Computed values

When N substituting for Si at the NiSi(001)/Si(001) interface (1.12×10¹⁴/cm²) is calculated with DFT (r2SCAN) (remark: another sort of site lies lower; a nearly equal site gives another shift; the contact is strongly strained; the reference site may not be converged; an idealized interface; this method failed its lab check), the segregation energy (from the interior of Si) is -2.33 eV, the segregation energy (from the interior of NiSi) is -4.07 eV and the partition energy (inside NiSi less inside Si) is 1.74 eV.
We ran DFT (r2SCAN) on Ti3SiC2(0001) contact to 4H-SiC(0001) with interstitial F at the interface (3.05×10¹⁴/cm²) (remark: the reference site may not be converged; a lone dopant may differ; an idealized interface; this method failed its lab check on Si and Ge) and found that its segregation energy (from the interior of 4H-SiC) is -4.06 eV, its segregation energy (from the interior of Ti3SiC2) is -0.65 eV and its partition energy (inside Ti3SiC2 less inside 4H-SiC) is -3.41 eV.
When NiSi0.5Ge0.5(10-1)/Si0.5Ge0.5(111) interface with Y substituted for Ni (1.88×10¹⁴/cm²) is calculated with hybrid DFT (HSE06) (remark: another sort of site lies lower; a lone dopant may differ; an idealized interface; the same calculation in r2SCAN failed its lab check), the segregation energy (from the interior of NiSi0.5Ge0.5) is -2.12 eV and the shift of the electron barrier (doped less clean) is -0.13 eV.
When Cu as an interstitial at the interface of Si0.5Ge0.5 on Ge(001) (0.78×10¹⁴ per cm²) is calculated with DFT (r2SCAN) (remark: another sort of site lies lower; the alloy is an ordered stand-in), the segregation energy (from the interior of Ge) is -0.34 eV and the segregation energy (from the interior of Si0.5Ge0.5) is 0.02 eV.
When TiSi(101)/Si(001) interface with interstitial O (1.69×10¹⁴/cm²) is calculated with DFT (r2SCAN) (remark: another sort of site lies lower; an idealized interface; this method failed its lab check), the segregation energy (from the interior of Si) is -0.31 eV, the segregation energy (from the interior of TiSi) is -1.12 eV, the partition energy (inside TiSi less inside Si) is 0.81 eV and the shift of the electron barrier (doped less clean) is -0.07 eV.
When F as an interstitial at the interface of PtSi(110) on Si0.5Ge0.5(111) (1.25×10¹⁴ per cm²) is calculated with hybrid DFT (HSE06) (remark: another sort of site lies lower; a lone dopant may differ; an idealized interface; the same calculation in r2SCAN failed its lab check), the segregation energy (from the interior of Si0.5Ge0.5) is -1.27 eV, the segregation energy (from the interior of PtSi) is -2.79 eV and the partition energy (inside PtSi less inside Si0.5Ge0.5) is 1.52 eV.
We ran hybrid DFT (HSE06) on an interstitial copper impurity at the film-substrate interface of Si0.5Ge0.5 on Si(111) (1.95×10¹⁴/cm²) (remark: another sort of site lies lower; the alloy is an ordered stand-in) and found that its segregation energy (from the interior of Si) is 0.00 eV, its segregation energy (from the interior of Si0.5Ge0.5) is -0.20 eV and its partition energy (inside Si0.5Ge0.5 less inside Si) is 0.20 eV.
When interstitial chlorine segregated at the TiN(001)/Si(001) interface (1.35×10¹⁴/cm²) is calculated with hybrid DFT (HSE06) (remark: the contact is strongly strained; a lone dopant may differ; an idealized interface; the same calculation in r2SCAN failed its lab check), the segregation energy (from the interior of Si) is -3.42 eV, the segregation energy (from the interior of TiN) is -10.29 eV and the partition energy (inside TiN less inside Si) is 6.87 eV.
When Sc3Si5(11-20)/Si(001) interface with interstitial Cl (1.12×10¹⁴/cm²) is calculated with hybrid DFT (HSE06) (remark: another sort of site lies lower; a lone dopant may differ; an idealized interface; the same calculation in r2SCAN failed its lab check), the segregation energy (from the interior of Si) is -3.47 eV, the segregation energy (from the interior of Sc3Si5) is -1.60 eV, the partition energy (inside Sc3Si5 less inside Si) is -1.86 eV and the shift of the electron barrier (doped less clean) is 0.08 eV.
When Al_Ge or Al_Si at the interface between Si and the Si0.75Ge0.25(001) substrate (1.66×10¹⁴/cm²) is calculated with DFT (r2SCAN) (remark: the alloy is an ordered stand-in), the segregation energy (from the interior of Si0.75Ge0.25) is 0.00 eV, the segregation energy (from the interior of Si) is -0.17 eV and the partition energy (inside Si less inside Si0.75Ge0.25) is 0.17 eV.
We ran DFT (r2SCAN) on Mo occupying the Ti site at the junction of C49 TiSi2(010) with Si(001) (1.69×10¹⁴/cm²) (remark: the contact is strongly strained; an idealized interface; this method failed its lab check) and found that its segregation energy (from the interior of C49-TiSi2) is -0.85 eV.
When Al-for-Ga/In substitution at the TiN(001)/In0.5Ga0.5As(001) heterointerface (0.72×10¹⁴/cm²) is calculated with DFT (r2SCAN) (remark: an idealized interface; this method failed its lab check on Si and Ge), the segregation energy (from the interior of In0.5Ga0.5As) is -0.12 eV.
When B substituting for Si at the TiN(111)/Si(111) interface (1.95×10¹⁴/cm²) is calculated with hybrid DFT (HSE06) (remark: the reference site may not be converged; a lone dopant may differ; an idealized interface; the same calculation in r2SCAN failed its lab check), the segregation energy (from the interior of Si) is -2.18 eV.